Simulation summary

Ag2Sc2SnS6 (C2/m) by HSE06 → optical dielectric constant 6.91, refractive index 2.63, birefringence 0.178, reflectance R (hν < E$_{g}$) 0.201, electronic polarizability α$_{e}$ 37.3 Å³ per formula unit
CeNiSi (I41md) by r2SCAN → unscreened Drude plasma energy 2.00 eV, lowest principal unscreened plasma frequency 1.49 eV, lowest-energy plasmon 14.59 eV, LSPR quality factor −ε′/ε″ (λ = 633 nm) 0.18, total solar absorptance of an opaque surface 43 %, visible light transmittance of a 10 nm film 26 %
double perovskite Sr$_{2}$MnReO$_{6}$ by r2SCAN → density of states at the Fermi level with spin-orbit coupling 0.22 per eV per atom
V$_{5}$Pd (Cmmm, #65), external pressure of 4.5 GPa by r2SCAN → first-shell Pd bond distance (max.) 2.978 Å, ΔV/V -2.119 %
Sr2PbO4-type cadmium stannate, biaxially strained by -1.2% in the (100) plane by MACE-MPA-0 (machine-learned potential) → lowest zone-center optical phonon frequency (negative if imaginary) 70.83 cm^-1
ScPtGe (P-62m, #189) by r2SCAN → d$_{NN}$(Pt–Ge) 2.60 Å, d$_{NN}$(Sc–Pt) 2.78 Å
Nb5Pd (Cmmm) by r2SCAN → lattice parameter a 4.660 Å, unit-cell edge length b 13.51 Å, c lattice constant 3.319 Å, ρ 9.072 g/cm^3, average nearest-neighbor distance 2.788 Å, minimum first-shell distance around Nb 2.759 Å
arsenopyrite-type rhodium diphosphide, p-type transport by r2SCAN + spin-orbit coupling (remark: The undoped crystal's own electrons and holes change the coefficient by 10 μV/K or more up to 10¹⁹ per cm³ at 600 K and up to 10¹⁹ at 900 K, and the second set's often at heavier doping and lower temperature too. Those values hang on the gap, and on giving electrons and holes the same relaxation time. r2SCAN usually makes a gap too narrow. HSE06 gives these bands a gap of 0.81 eV) → maximum PF/τ at room temperature 21 ×10¹⁰ W/(m K² s), maximum PF/τ at 600 K 52 ×10¹⁰ W/(m K² s), maximum PF/τ at 900 K 83 ×10¹⁰ W/(m K² s)
MgHg$_{2}$Zn$_{3}$S$_{6}$ (P3m1, #156), external pressure of 2 GPa by PBEsol → lowest zone-center optical phonon frequency (negative if imaginary) 19.22 cm^-1
TiSi contact to AlGaN$_{2}$(0001) by r2SCAN with HSE06 band edges (remark: this method failed its lab check) → electron injection barrier 1.15 eV, hole injection barrier 3.04 eV
Mo$_{2}$Fe$_{3}$B$_{2}$ (Cmmm, #65) by r2SCAN → mean imaginary part of the interband dielectric function from 800 to 2500 nm 35
ZrGa$_{2}$Al (I-4m2, #119) by PBEsol → lowest zone-center optical phonon frequency (negative if imaginary) 68.61 cm^-1, ρ$_{ab}$ (phonon-limited, 300 K) 12.03 micro-ohm cm, phonon-induced electrical resistivity in the c direction at room temperature 13.39 micro-ohm cm, electron-phonon coupling constant λ 0.256, electron mean free path at room temperature 13.07 nm